{"formula": "ZnNiCa", "sg": "C2/m, #12", "xc": "r2SCAN", "energy above hull [meV/atom]": 16, "cohesive energy [eV/atom]": 2.96, "states at Fermi level [per eV per atom]": 0.53, "unenhanced Sommerfeld coefficient [mJ/(mol K²)]": 3.78, "density [g/cm³]": 4.69}
{"formula": "VNp2LiO8", "sg": "Cmmm, #65", "xc": "r2SCAN", "energy above hull [meV/atom]": 148, "cohesive energy [eV/atom]": 5.98, "states at Fermi level [per eV per atom]": 0.14, "unenhanced Sommerfeld coefficient [mJ/(mol K²)]": 3.8, "density [g/cm³]": 7.53, "formation energy with spin-orbit coupling [eV/atom]": -2.877}
{"formula": "Nb2Pd", "sg": "Fmmm", "xc": "r2SCAN", "energy above hull [meV/atom]": 0.0, "cohesive energy [eV/atom]": 5.90, "states at Fermi level [per eV per atom]": 0.66, "unenhanced Sommerfeld coefficient [mJ/(mol K²)]": 4.68, "density [g/cm³]": 9.64}
{"formula": "Tl2Mn2InS6", "sg": "C2/m", "xc": "r2SCAN", "energy above hull [meV/atom]": 34, "cohesive energy [eV/atom]": 3.50, "states at Fermi level [per eV per atom]": 0.34, "unenhanced Sommerfeld coefficient [mJ/(mol K²)]": 8.8, "density [g/cm³]": 5.41, "formation energy with spin-orbit coupling [eV/atom]": -0.680}
{"formula": "Ga8PdSc2", "sg": "P4/mmm, #123", "xc": "r2SCAN", "energy above hull [meV/atom]": 2, "cohesive energy [eV/atom]": 3.67, "states at Fermi level [per eV per atom]": 0.30, "unenhanced Sommerfeld coefficient [mJ/(mol K²)]": 7.9, "density [g/cm³]": 6.67}
{"formula": "AlMnTi2", "sg": "P4/mmm, #123", "xc": "r2SCAN", "energy above hull [meV/atom]": 51, "cohesive energy [eV/atom]": 4.36, "states at Fermi level [per eV per atom]": 0.32, "unenhanced Sommerfeld coefficient [mJ/(mol K²)]": 2.96, "density [g/cm³]": 5.10}
{"formula": "In13Au9Sr4", "sg": "P-6m2, #187", "xc": "r2SCAN", "energy above hull [meV/atom]": 0.0, "cohesive energy [eV/atom]": 3.22, "states at Fermi level [per eV per atom]": 0.41, "unenhanced Sommerfeld coefficient [mJ/(mol K²)]": 25.0, "density [g/cm³]": 9.54, "formation energy with spin-orbit coupling [eV/atom]": -0.568}
{"formula": "InPd2Y6", "sg": "Immm, #71", "xc": "r2SCAN", "energy above hull [meV/atom]": 10, "cohesive energy [eV/atom]": 4.52, "states at Fermi level [per eV per atom]": 0.66, "unenhanced Sommerfeld coefficient [mJ/(mol K²)]": 13.95, "density [g/cm³]": 5.86}
{"formula": "VPd4Pt3", "sg": "Pmmn", "xc": "r2SCAN", "energy above hull [meV/atom]": 18, "cohesive energy [eV/atom]": 5.02, "states at Fermi level [per eV per atom]": 1.00, "unenhanced Sommerfeld coefficient [mJ/(mol K²)]": 18.80, "density [g/cm³]": 14.91, "formation energy with spin-orbit coupling [eV/atom]": -0.252}
{"formula": "Ga2Pd3Sr2", "sg": "C2/m, #12", "xc": "r2SCAN", "energy above hull [meV/atom]": 84, "cohesive energy [eV/atom]": 3.75, "states at Fermi level [per eV per atom]": 0.45, "unenhanced Sommerfeld coefficient [mJ/(mol K²)]": 7.35, "density [g/cm³]": 6.85}
{"formula": "IrNi4Co3", "sg": "C2/m, #12", "xc": "r2SCAN", "energy above hull [meV/atom]": 57, "cohesive energy [eV/atom]": 4.96, "states at Fermi level [per eV per atom]": 0.98, "unenhanced Sommerfeld coefficient [mJ/(mol K²)]": 18.40, "density [g/cm³]": 11.18, "formation energy with spin-orbit coupling [eV/atom]": 0.030}
{"formula": "Al2Zr8C3N3", "sg": "P-3m1, #164", "xc": "r2SCAN", "energy above hull [meV/atom]": 62, "cohesive energy [eV/atom]": 6.85, "states at Fermi level [per eV per atom]": 0.28, "unenhanced Sommerfeld coefficient [mJ/(mol K²)]": 10.7, "density [g/cm³]": 6.06}
{"formula": "Au6Ag5Pd", "sg": "C2/m, #12", "xc": "r2SCAN", "energy above hull [meV/atom]": 18, "cohesive energy [eV/atom]": 3.32, "states at Fermi level [per eV per atom]": 0.26, "unenhanced Sommerfeld coefficient [mJ/(mol K²)]": 7.4, "density [g/cm³]": 14.74, "formation energy with spin-orbit coupling [eV/atom]": -0.077}
{"formula": "Zn3AuMg", "sg": "P2_1/m, #11", "xc": "r2SCAN", "energy above hull [meV/atom]": 45, "cohesive energy [eV/atom]": 2.12, "states at Fermi level [per eV per atom]": 0.32, "unenhanced Sommerfeld coefficient [mJ/(mol K²)]": 3.80, "density [g/cm³]": 8.36, "formation energy with spin-orbit coupling [eV/atom]": -0.219}
{"formula": "TiBeKS3", "sg": "Cmcm, #63", "xc": "r2SCAN", "energy above hull [meV/atom]": 32, "cohesive energy [eV/atom]": 4.49, "states at Fermi level [per eV per atom]": 0.10, "unenhanced Sommerfeld coefficient [mJ/(mol K²)]": 1.44, "density [g/cm³]": 2.63}
{"formula": "Mg30ZnAlO32", "sg": "P4/mmm", "xc": "r2SCAN", "energy above hull [meV/atom]": 58, "cohesive energy [eV/atom]": 5.19, "states at Fermi level [per eV per atom]": 0.07, "unenhanced Sommerfeld coefficient [mJ/(mol K²)]": 10.2, "density [g/cm³]": 3.69}
{"formula": "FeCo3", "sg": "Fm-3m", "xc": "r2SCAN", "energy above hull [meV/atom]": 29, "cohesive energy [eV/atom]": 4.79, "states at Fermi level [per eV per atom]": 0.89, "unenhanced Sommerfeld coefficient [mJ/(mol K²)]": 8.40, "density [g/cm³]": 8.64}
{"formula": "InAu3Sr2Ge4", "sg": "P-4m2, #115", "xc": "r2SCAN", "energy above hull [meV/atom]": 29, "cohesive energy [eV/atom]": 3.67, "states at Fermi level [per eV per atom]": 0.26, "unenhanced Sommerfeld coefficient [mJ/(mol K²)]": 6.1, "density [g/cm³]": 8.79, "formation energy with spin-orbit coupling [eV/atom]": -0.509}
{"formula": "SrPd2Al2", "sg": "I4/mmm", "xc": "r2SCAN", "energy above hull [meV/atom]": 32, "cohesive energy [eV/atom]": 4.19, "states at Fermi level [per eV per atom]": 0.44, "unenhanced Sommerfeld coefficient [mJ/(mol K²)]": 5.25, "density [g/cm³]": 5.83}
{"formula": "HfU2Na2Te6", "sg": "C2/m, #12", "xc": "r2SCAN+rVV10", "energy above hull [meV/atom]": 35, "cohesive energy [eV/atom]": 4.35, "states at Fermi level [per eV per atom]": 0.08, "unenhanced Sommerfeld coefficient [mJ/(mol K²)]": 2.1, "density [g/cm³]": 6.67, "formation energy with spin-orbit coupling [eV/atom]": -1.053}
{"formula": "Pu2TeI2", "sg": "R-3m, #166", "xc": "r2SCAN+rVV10", "energy above hull [meV/atom]": 0.0, "cohesive energy [eV/atom]": 3.99, "states at Fermi level [per eV per atom]": 0.44, "unenhanced Sommerfeld coefficient [mJ/(mol K²)]": 5.20, "density [g/cm³]": 7.93, "formation energy with spin-orbit coupling [eV/atom]": -1.287}
{"formula": "GaRh5Sc2", "sg": "Pbam, #55", "xc": "r2SCAN", "energy above hull [meV/atom]": 22, "cohesive energy [eV/atom]": 5.58, "states at Fermi level [per eV per atom]": 0.68, "unenhanced Sommerfeld coefficient [mJ/(mol K²)]": 12.88, "density [g/cm³]": 9.44}
{"formula": "In6AuPd5", "sg": "Cmmm, #65", "xc": "r2SCAN", "energy above hull [meV/atom]": 37, "cohesive energy [eV/atom]": 3.68, "states at Fermi level [per eV per atom]": 0.31, "unenhanced Sommerfeld coefficient [mJ/(mol K²)]": 8.9, "density [g/cm³]": 11.01, "formation energy with spin-orbit coupling [eV/atom]": -0.488}
{"formula": "NbHgCl4", "sg": "P4/mcc, #124", "xc": "r2SCAN+rVV10", "energy above hull [meV/atom]": 84, "cohesive energy [eV/atom]": 3.39, "states at Fermi level [per eV per atom]": 0.08, "unenhanced Sommerfeld coefficient [mJ/(mol K²)]": 1.14, "density [g/cm³]": 4.93, "formation energy with spin-orbit coupling [eV/atom]": -1.257}